{"formula": "CaLaH4F", "sg": "R3m", "xc": "r2SCAN", "remark": "with a line 96% as strong at 693 cm⁻¹", "frequency of the strongest infrared line [cm⁻¹]": 664}